Simulation summary

HSE06+BSE run on La2FeCoO6 [R-3] (remark: doubtful) finished: binding energy of the lowest zero-momentum exciton = 0.698 eV
HSE06+BSE run on NaGaGeO₄ [I-4] finished: binding energy of the lowest zero-momentum exciton = 0.829 eV, energy of the first bright exciton = 4.520 eV, index of refraction at 589 nm (excitons included) = 1.758
HSE06+BSE run on C₄H₁₀N₄O₂ [P-1], pressure: 4 GPa finished: binding energy of the lowest zero-momentum exciton = 1.712 eV, energy of the first bright exciton = 5.343 eV, index of refraction at 589 nm (excitons included) = 1.743
HSE06+BSE run on germanium monophosphide, nanosheet finished: binding energy of the lowest zero-momentum exciton = 0.503 eV, energy of the first bright exciton = 2.363 eV
HSE06+BSE run on NaScO₂ [P6₃/mmc] finished: binding energy of the lowest zero-momentum exciton = 0.990 eV, energy of the first bright exciton = 5.232 eV, index of refraction at 589 nm (excitons included) = 2.049
HSE06+BSE run on Li₂YO₆I [R-3] finished: binding energy of the lowest zero-momentum exciton = 1.598 eV, energy of the first bright exciton = 4.183 eV, index of refraction at 589 nm (excitons included) = 1.956
HSE06+BSE run on ferroelectric LiNbO3 [R3c], +2% biaxial strain in the (0001) plane, other dimensions held finished: binding energy of the lowest zero-momentum exciton = 0.727 eV, energy of the first bright exciton = 4.473 eV, index of refraction at 589 nm (excitons included) = 2.349; vs experiment: unstrained LiNbO3 (R3c): refractive index = 2.23
HSE06+BSE run on KLaBr4 [P4/mmm] (remark: doubtful) finished: binding energy of the lowest zero-momentum exciton = 0.939 eV, index of refraction at 589 nm (excitons included) = 2.052
HSE06+BSE run on CuAgAl₂C₂O₂Cl₈ [P1], uniaxially strained by +1.5% along [010], zero transverse strain finished: binding energy of the lowest zero-momentum exciton = 3.102 eV, energy of the first bright exciton = 3.606 eV
G0W0+BSE run on Cs₂SeSO₅ [P1] finished: binding energy of the lowest zero-momentum exciton = 2.349 eV, energy of the first bright exciton = 4.780 eV, index of refraction at 589 nm (excitons included) = 1.586
HSE06+BSE run on lead hafnium oxide [C2/m] finished: binding energy of the lowest zero-momentum exciton = 0.429 eV, energy of the first bright exciton = 3.403 eV, index of refraction at 589 nm (excitons included) = 2.477
HSE06+BSE run on Zn₄SeS₃Br₄ [P1] finished: binding energy of the lowest zero-momentum exciton = 0.767 eV
HSE06+BSE run on scandium orthoniobate [C2/m], in the AlNbO₄ lattice finished: binding energy of the lowest zero-momentum exciton = 0.802 eV, energy of the first bright exciton = 4.817 eV, index of refraction at 589 nm (excitons included) = 2.202
HSE06+BSE run on Rb₂LiAsF₆ [Fm-3m], uniaxially strained by -3.6% along [001], zero transverse strain finished: binding energy of the lowest zero-momentum exciton = 1.537 eV, energy of the first bright exciton = 4.788 eV, index of refraction at 589 nm (excitons included) = 1.693
G0W0+BSE run on C2H3AgClN [P21/m] finished: binding energy of the lowest zero-momentum exciton = 1.163 eV, energy of the first bright exciton = 4.543 eV, index of refraction at 589 nm (excitons included) = 1.835
HSE06+BSE run on hafnium(IV) silicate [P2₁/m] finished: binding energy of the lowest zero-momentum exciton = 1.097 eV, energy of the first bright exciton = 6.030 eV, index of refraction at 589 nm (excitons included) = 2.007
HSE06+BSE run on Fr2AgScBr2Cl4 [I4/mmm] finished: binding energy of the lowest zero-momentum exciton = 0.981 eV, energy of the first bright exciton = 3.518 eV, index of refraction at 589 nm (excitons included) = 1.983
HSE06+BSE run on RbKH₂S₂O₆ [P1], -3% strain applied along the [001] axis finished: binding energy of the lowest zero-momentum exciton = 2.241 eV, energy of the first bright exciton = 4.488 eV, index of refraction at 589 nm (excitons included) = 1.689
HSE06+BSE run on Mg₅ZnO₆ [P-3m1] finished: binding energy of the lowest zero-momentum exciton = 0.684 eV, index of refraction at 589 nm (excitons included) = 1.889
HSE06+BSE run on ordered Sr₀.₅Ca₀.₅S [R-3m], biaxially strained by +3% in the (10-10) plane, cell otherwise fixed finished: binding energy of the lowest zero-momentum exciton = 0.410 eV, energy of the first bright exciton = 3.699 eV, index of refraction at 589 nm (excitons included) = 2.337
HSE06+BSE run on AuScS₂ [R-3m] finished: binding energy of the lowest zero-momentum exciton = 0.190 eV, index of refraction at 589 nm (excitons included) = 3.027
HSE06+BSE run on C₁₀H₁₆O₅ [P1] finished: binding energy of the lowest zero-momentum exciton = 1.686 eV, energy of the first bright exciton = 5.928 eV, index of refraction at 589 nm (excitons included) = 1.667
HSE06+BSE run on BaGeAs₂O₈ [C2/m], +0.8% isotropic strain within the (001) plane finished: binding energy of the lowest zero-momentum exciton = 0.755 eV, energy of the first bright exciton = 4.228 eV, power reflection coefficient at 589 nm = 9.340 %, refractive index at 589 nm = 1.880
HSE06+BSE run on cadmium monoxide (0001) [P6₃/mmc], 4.7-Å-thick slab finished: binding energy of the lowest zero-momentum exciton = 0.598 eV, energy of the first bright exciton = 1.242 eV
HSE06+BSE run on gallium orthovanadate [Cmcm], in the AlVO₄ lattice finished: binding energy of the lowest zero-momentum exciton = 1.097 eV, energy of the first bright exciton = 3.780 eV, index of refraction at 589 nm (excitons included) = 2.163
HSE06+BSE run on LiVF₆ [Fm-3m] finished: binding energy of the lowest zero-momentum exciton = 3.863 eV, energy of the first bright exciton = 2.707 eV
G0W0+BSE run on Sr₂ZnO₃ [Immm] finished: binding energy of the lowest zero-momentum exciton = 0.493 eV, index of refraction at 589 nm (excitons included) = 2.119
HSE06+BSE run on Sc₂YAlO₆ [R-3] finished: binding energy of the lowest zero-momentum exciton = 0.907 eV, energy of the first bright exciton = 5.441 eV, index of refraction at 589 nm (excitons included) = 2.082
HSE06+BSE run on CsRbS [P6₃/mmc] finished: binding energy of the lowest zero-momentum exciton = 0.537 eV, energy of the first bright exciton = 2.950 eV, index of refraction at 589 nm (excitons included) = 2.283
HSE06+BSE run on NbNO₂F₆ [C2/m], pressure: 1 GPa finished: binding energy of the lowest zero-momentum exciton = 3.203 eV, energy of the first bright exciton = 4.265 eV, index of refraction at 589 nm (excitons included) = 1.601
HSE06+BSE run on Pb₂HgO₂Cl₂ [C2/m], +2.4% isotropic strain within the (010) plane finished: binding energy of the lowest zero-momentum exciton = 0.467 eV, energy of the first bright exciton = 3.414 eV, power reflection coefficient at 589 nm = 17.88 %, refractive index at 589 nm = 2.465
HSE06+BSE run on PbB₂SnO₆ [R-3], +2% strain applied along the [0001] axis finished: binding energy of the lowest zero-momentum exciton = 0.674 eV, energy of the first bright exciton = 4.876 eV, index of refraction at 589 nm (excitons included) = 2.071